Formula & Space group & Method & Unit cell volume (hexagonal axes) [Å³] & Number of atoms in the cell \\
\hline
BaZr$_{4}$S$_{8}$ & R-3m, No. 166 & r2SCAN+rVV10 & 1039 & 39 \\